Computed values

At the GFN1-xTB (tight binding) level, InGa3P4 (space group #8) shows a volume of the conventional unit cell of 370.8 Å³ and a number of atoms in the cell of 16.
At the DFT (PBEsol) level, Cd2Hg6S7Se (space group #8) shows a volume of the conventional unit cell of 824.9 Å³ and a number of formula units Z of 2.
At the MACE-MPA-0 (machine-learned potential) level, K2BiSbO6 (space group #146) shows a volume of the conventional unit cell (hexagonal axes) of 505.8 Å³ and a number of atoms in the cell of 30.
At the r2SCAN+rVV10 level, Sc5S7 (space group #12) shows a volume of the conventional unit cell (24 atoms) of 458.2 Å³.
At the MACE-MPA-0 (machine-learned potential) level, Co5Ni7 (space group #65) shows a volume of the conventional unit cell of 263.0 Å³, a number of formula units Z of 2 and a volume per atom of 10.96 Å³.
According to r2SCAN+rVV10, Bi2Mg10Te7 (space group Cmc21) has a volume of the conventional unit cell (Z = 4) of 2478 Å³ and a volume per atom of 32.61 Å³.
According to r2SCAN+SOC, CsNa2SbSe4 (space group #121) has a volume of the conventional unit cell of 543.2 Å³ and a number of formula units Z of 2.
According to r2SCAN meta-GGA, KSCN (space group Pbcm) has a volume of the conventional unit cell (16 atoms) of 335.5 Å³.
At the r2SCAN meta-GGA level, K2SrCd2O4 (space group C2/m) shows a volume of the conventional unit cell of 335.9 Å³, a number of formula units Z of 2 and a volume per atom of 18.66 Å³.
According to MACE-MPA-0 (machine-learned potential), Hf3RuN4 (space group #65) has a volume of the conventional unit cell of 181.2 Å³ and a number of formula units Z of 2.
At the PET-OMat-S (machine-learned potential) level, Al3AsSb2 (space group #44) shows a volume of the conventional unit cell (Z = 2) of 333.9 Å³.
According to PBE0, VSnO4 (space group #65) has a volume of the conventional unit cell of 129.7 Å³ and a number of atoms in the cell of 12.
According to r2SCAN meta-GGA, Ba2SrSb2 (space group P-3m1) has a volume of the conventional unit cell of 215.5 Å³ and a number of atoms in the cell of 5.
At the optPBE-vdW level, ZrFeNiSi2 (space group #119) shows a volume of the conventional unit cell (Z = 2) of 138.8 Å³.
According to HSE06 hybrid DFT, Sc2O2S (space group #194) has a volume of the conventional unit cell of 134.5 Å³ and a number of formula units Z of 2.
According to GFN1-xTB (tight binding), gamma-CuI has a volume of the conventional unit cell (Z = 4) of 237.5 Å³.
According to r2SCAN+rVV10, Ta2CN2 (space group #164) has a volume of the conventional unit cell of 62.10 Å³, a number of formula units Z of 1 and a volume per atom of 12.42 Å³.
At the r2SCAN+rVV10 level, AsTeI (space group #12) shows a volume of the conventional unit cell (12 atoms) of 383.0 Å³ and a volume per atom of 31.92 Å³.
According to r2SCAN+rVV10, CaZn2Al2 (space group #139) has a volume of the conventional unit cell (10 atoms) of 188.1 Å³.
According to r2SCANh, MgTcSi62 (space group R3m) has a volume of the conventional unit cell (hexagonal axes, 192 atoms) of 3819 Å³.
At the r2SCAN meta-GGA level, KP2N3F2 (space group #157) shows a volume of the conventional unit cell (Z = 1) of 108.6 Å³.
At the HSE06 hybrid DFT level, Cu2TlAlS4 (space group #121) shows a volume of the conventional unit cell (16 atoms) of 326.2 Å³.
At the r2SCAN+rVV10 level, Rb2K2OCl2 (space group #139) shows a volume of the conventional unit cell of 421.0 Å³ and a number of atoms in the cell of 14.
According to r2SCAN meta-GGA, Mn2SeTe (space group #59) (remark: not the ground state) has a volume of the conventional unit cell (8 atoms) of 183.1 Å³.